| formula | space group | method | result |
|---|---|---|---|
| V2Cr3 | I4/mmm | DFT-r2SCAN | cell volume V (Z = 2) 127.4 Å³ |
| SrCaCdO3 | C2/m | DFT-HSE06 | cell volume V (24 atoms) 349.2 Å³; volume per atom 14.55 Å³ |
| NbMoW2S4Se4 | P-6m2 | DFT (LDA) | volume of the conventional unit cell (12 atoms) 221.4 Å³ |
| Zr2(PO4)2(SO4) | Cc | DFT-r2SCAN | volume of the unit cell 1048 Å³; number of formula units Z 4 |
| ScAlAs2 | I-42d | HSE06+D3 | volume of the unit cell (16 atoms) 392.3 Å³ |
| MgIn2SnSb4 | P-42m | r2SCAN+rVV10 | conventional cell volume (Z = 1) 275.9 Å³; volume per atom 34.49 Å³ |
| CsTaS3 | P6_3mc | DFT-PBEsol | volume of the unit cell 270.3 Å³; number of formula units Z 2; volume per atom 27.03 Å³ |
| TlFeF4 | Ama2 | DFT-PBE | cell volume V 613.4 Å³; number of atoms in the cell 24 |
| SrSn2N2 | R3m | DFT-r2SCAN | volume of the conventional unit cell (hexagonal axes) 296.2 Å³; number of formula units Z 3 |
| cubic perovskite CsCdF3 | Pm-3m | PET-MAD-S 1.6+D3(BJ) (machine-learned potential) | unit cell volume (Z = 1) 88.50 Å³ |
| WSi2N4 | R3m | r2SCAN+rVV10 | unit-cell volume (hexagonal axes) 214.6 Å³; number of formula units Z 3; volume per atom 10.22 Å³ |
| Ni | Fm-3m | DFT (LDA) | conventional cell volume 40.29 Å³; number of atoms in the cell 4; volume per atom 10.07 Å³ |
| CaV2O6 | C2/m | optB88-vdW | cell volume (Z = 2) 249.8 Å³ |
| KNaTeO3 | P3 | DFT-r2SCAN | unit-cell volume 212.8 Å³; number of formula units Z 2 |
| Na4CaSb2 | R-3m | PET-OMAD-S (machine-learned potential) | volume of the unit cell (hexagonal axes, 21 atoms) 587.5 Å³ |
| L12 LaSn3 | Pm-3m | DFT-HSE06 | unit cell volume 109.8 Å³; number of formula units Z 1 |